| compound | symmetry | case | theory | remark | result |
|---|---|---|---|---|---|
| WAlO₄ | P2₁/c, no. 14 | - | r2SCAN | - | density of states within about 0.4 eV of the Fermi energy 0.459 states/eV per atom; total energy with respect to the C2/m-ordered phase 143.7 meV atom⁻¹ |
| Co2Au10In3Sn | Cm | - | r2SCAN | - | density of states within about 0.4 eV of the Fermi energy 0.327 states/eV per atom; near-EF spin polarization -11.37 %; maximum spin magnetic moment on a single atom 1.984 μB |
| SrAu₁₀Zn₂ | P-1, no. 2 | neutral vacant Au site (Va_Au) (14-fold site), 26-atom simulation cell | r2SCAN | - | density of states within about 0.4 eV of the Fermi energy 0.270 states/eV per atom |
| CuNiAlB₂ | Cmmm, no. 65 | (2,2) superlattice | PBEsol | - | density of states within about 0.4 eV of the Fermi energy 0.352 states/eV per atom |
| HfZrMo₄ | F-43m, no. 216 | - | HSE06 | - | density of states within about 0.4 eV of the Fermi energy 0.433 states/eV per atom; highest Γ-point phonon frequency of the simulation cell 331.1 cm⁻¹ |
| La2NiSb | Pnma | +2% uniaxial strain along [001], other dimensions held | HSE06 | - | density of states within about 0.4 eV of the Fermi energy 0.627 states/eV per atom; energy relative to the unstrained structure 2.514 meV atom⁻¹; σ (uniaxial, tension positive) 1.410 GPa |
| Ti₃Ir₂RhIn₃ | P-62m, no. 189 | - | r2SCAN+SOC | doubtful: the average over energy may be far from the value at the Fermi level itself, and can even change the other way | density of states within about 0.4 eV of the Fermi energy 0.505 states/eV per atom |
| AgCu₇ | Cmmm, no. 65 | neutral C in an interstitial position (Cᵢ), 32-atom simulation cell | LDA | - | density of states within about 0.4 eV of the Fermi energy 0.299 states/eV per atom |
| Pd₆Au₅Ag | P2/m, no. 10 | - | HSE06 | - | density of states within about 0.4 eV of the Fermi energy 0.426 states/eV per atom |
| ZrTaSi₂ | Pmc2₁, no. 26 | - | PBEsol | - | density of states within about 0.4 eV of the Fermi energy 0.446 states/eV per atom; modulus of rigidity (Hill average) 101.8 GPa; isotropic Young's modulus in the Voigt–Reuss–Hill (VRH) scheme 257.0 GPa; highest Γ-point phonon frequency of the simulation cell 439.7 cm⁻¹; νH 0.263; longitudinal sound speed in the polycrystalline material 6.099 km s⁻¹ |
| Ta₃NbMo₂ | P4/mmm, no. 123 | - | r2SCAN+SOC | - | density of states within about 0.4 eV of the Fermi energy 0.960 states/eV per atom |
| Ti3Zn2Al | P2/m | - | PBEsol | - | density of states within about 0.4 eV of the Fermi energy 0.933 states/eV per atom; highest Γ-point phonon frequency of the simulation cell 355.3 cm⁻¹ |
| Ca₃Co₄Si₄ | I-42m, no. 121 | Sb replacing Si (Sb_Si), 1 in every 12 substituted | r2SCAN | - | density of states within about 0.4 eV of the Fermi energy 0.516 states/eV per atom |
| Rh₅In₆ | Immm, no. 71 | - | HISS | - | density of states within about 0.4 eV of the Fermi energy 0.282 states/eV per atom |
| La₂AgGa₂ | C2/m, no. 12 | neutral vacant La site (Va_La) (11-fold site), 30-atom simulation cell | rMS-RPBEl | - | density of states within about 0.4 eV of the Fermi energy 0.807 states/eV per atom |
| V₂Cr₂GaSnC₂ | P-3m1, no. 164 | (2,2) superlattice | MS-B86bl | - | density of states within about 0.4 eV of the Fermi energy 0.608 states/eV per atom; near-EF spin polarization 2.64 %; maximum spin magnetic moment on a single atom 2.170 μB |